Calculations on electrons in Cd2GeAs4 (Pnma) with HSE06+SOC yield a Seebeck coefficient at 300 K (doping 1e+18 per cm³) of -327 μV/K, a Seebeck coefficient at 300 K (doping 1e+19 per cm³) of -154 μV/K, a Seebeck coefficient at 300 K (doping 1e+20 per cm³) of -87 μV/K and a Seebeck coefficient at 300 K (doping 1e+21 per cm³) of -16 μV/K. Calculations on electrons in the conduction band of Pt₃Cs₂S₄ (Fmmm) with r2SCAN+SOC yield a Seebeck coefficient at 300 K (doping 1e+18 per cm³) of -683 μV/K, a Seebeck coefficient at 300 K (doping 1e+19 per cm³) of -485 μV/K, a Seebeck coefficient at 300 K (doping 1e+20 per cm³) of -290 μV/K and a Seebeck coefficient at 300 K (doping 1e+21 per cm³) of -108 μV/K. With HSE06+SOC, we obtain for electrons in the conduction band of VCu₃O₄ (I4̄2m) a Seebeck coefficient at 300 K (doping 1e+18 per cm³) of -444 μV/K, a Seebeck coefficient at 300 K (doping 1e+19 per cm³) of -251 μV/K, a Seebeck coefficient at 300 K (doping 1e+20 per cm³) of -102 μV/K and a Seebeck coefficient at 300 K (doping 1e+21 per cm³) of -75 μV/K. With HSE06+SOC, we obtain for electrons in the conduction band of Cr₂AgYO₈ (I4̄) a Seebeck coefficient at 300 K (doping 1e+18 per cm³) of -594 μV/K, a Seebeck coefficient at 300 K (doping 1e+19 per cm³) of -396 μV/K, a Seebeck coefficient at 300 K (doping 1e+20 per cm³) of -202 μV/K and a Seebeck coefficient at 300 K (doping 1e+21 per cm³) of -52 μV/K. Calculations on electrons in the conduction band of MgCu₂Se₂ (R3̄m) with HSE06+SOC yield a Seebeck coefficient at 300 K (doping 1e+18 per cm³) of -221 μV/K and a Seebeck coefficient at 300 K (doping 1e+19 per cm³) of -75 μV/K. Calculations on electrons in the conduction band of LiPN₂ (I4̄2d) with HSE06+SOC yield a Seebeck coefficient at 300 K (doping 1e+18 per cm³) of -387 μV/K, a Seebeck coefficient at 300 K (doping 1e+19 per cm³) of -197 μV/K and a Seebeck coefficient at 300 K (doping 1e+20 per cm³) of -60 μV/K. With HSE06+SOC, we obtain for holes in Ba2OBr2 (Ibam) a Seebeck coefficient at 300 K (doping 1e+18 per cm³) of 677 μV/K, a Seebeck coefficient at 300 K (doping 1e+19 per cm³) of 479 μV/K, a Seebeck coefficient at 300 K (doping 1e+20 per cm³) of 282 μV/K and a Seebeck coefficient at 300 K (doping 1e+21 per cm³) of 102 μV/K. Calculations on holes in C2H18N8O8P2 (P-1) with HSE06+SOC yield a Seebeck coefficient at 300 K (doping 1e+18 per cm³) of 662 μV/K, a Seebeck coefficient at 300 K (doping 1e+19 per cm³) of 464 μV/K, a Seebeck coefficient at 300 K (doping 1e+20 per cm³) of 266 μV/K and a Seebeck coefficient at 300 K (doping 1e+21 per cm³) of 82 μV/K. With r2SCAN+SOC, we obtain for electrons in the conduction band of VAg₅O₄F₂ (Amm2) (remark: The undoped crystal's own electrons and holes change the coefficient by 10 μV/K or more up to 10¹⁸ per cm³ at 900 K, and the second set's often at heavier doping and lower temperature too. Those values hang on the gap, and on giving electrons and holes the same relaxation time. r2SCAN usually makes a gap too narrow. HSE06 gives these bands a gap of 1.97 eV) a Seebeck coefficient at 300 K (doping 1e+18 per cm³) of -557 μV/K, a Seebeck coefficient at 300 K (doping 1e+19 per cm³) of -359 μV/K, a Seebeck coefficient at 300 K (doping 1e+20 per cm³) of -171 μV/K and a Seebeck coefficient at 300 K (doping 1e+21 per cm³) of -41 μV/K. Calculations on electrons in the conduction band of AgLaSrSe₂S (Cmcm) with HSE06+SOC yield a Seebeck coefficient at 300 K (doping 1e+18 per cm³) of -452 μV/K, a Seebeck coefficient at 300 K (doping 1e+19 per cm³) of -258 μV/K, a Seebeck coefficient at 300 K (doping 1e+20 per cm³) of -101 μV/K and a Seebeck coefficient at 300 K (doping 1e+21 per cm³) of -29 μV/K. Calculations on hole transport in VMgBiO₅ (P2₁/c) with HSE06+SOC yield a Seebeck coefficient at 300 K (doping 1e+18 per cm³) of 757 μV/K, a Seebeck coefficient at 300 K (doping 1e+19 per cm³) of 559 μV/K, a Seebeck coefficient at 300 K (doping 1e+20 per cm³) of 361 μV/K and a Seebeck coefficient at 300 K (doping 1e+21 per cm³) of 169 μV/K. With HSE06+SOC, we obtain for holes in K2AgP (Cmcm) a Seebeck coefficient at 300 K (doping 1e+18 per cm³) of 641 μV/K, a Seebeck coefficient at 300 K (doping 1e+19 per cm³) of 444 μV/K, a Seebeck coefficient at 300 K (doping 1e+20 per cm³) of 261 μV/K and a Seebeck coefficient at 300 K (doping 1e+21 per cm³) of 122 μV/K. Calculations on electrons in the conduction band of InNa₃Cl₆ (P3̄1c) with HSE06+SOC yield a Seebeck coefficient at 300 K (doping 1e+18 per cm³) of -448 μV/K, a Seebeck coefficient at 300 K (doping 1e+19 per cm³) of -256 μV/K, a Seebeck coefficient at 300 K (doping 1e+20 per cm³) of -99 μV/K and a Seebeck coefficient at 300 K (doping 1e+21 per cm³) of -15 μV/K. Calculations on electrons in the conduction band of InTlS₂ (R3̄m) with r2SCAN+SOC (remark: The undoped crystal's own electrons and holes change the coefficient by 10 μV/K or more up to 10¹⁸ per cm³ at 900 K, and the second set's often at heavier doping and lower temperature too. Those values hang on the gap, and on giving electrons and holes the same relaxation time. r2SCAN usually makes a gap too narrow. HSE06 gives these bands a gap of 1.21 eV) yield a Seebeck coefficient at 300 K (doping 1e+18 per cm³) of -466 μV/K, a Seebeck coefficient at 300 K (doping 1e+19 per cm³) of -276 μV/K, a Seebeck coefficient at 300 K (doping 1e+20 per cm³) of -124 μV/K and a Seebeck coefficient at 300 K (doping 1e+21 per cm³) of -32 μV/K. With HSE06+SOC, we obtain for electrons in the conduction band of V₃KO₈ (P2₁/m) a Seebeck coefficient at 300 K (doping 1e+18 per cm³) of -648 μV/K, a Seebeck coefficient at 300 K (doping 1e+19 per cm³) of -450 μV/K, a Seebeck coefficient at 300 K (doping 1e+20 per cm³) of -252 μV/K and a Seebeck coefficient at 300 K (doping 1e+21 per cm³) of -71 μV/K. Calculations on hole transport in double perovskite MgLaNaTeO₆ with r2SCAN+SOC yield a Seebeck coefficient at 300 K (doping 1e+18 per cm³) of 718 μV/K, a Seebeck coefficient at 300 K (doping 1e+19 per cm³) of 520 μV/K, a Seebeck coefficient at 300 K (doping 1e+20 per cm³) of 324 μV/K and a Seebeck coefficient at 300 K (doping 1e+21 per cm³) of 146 μV/K.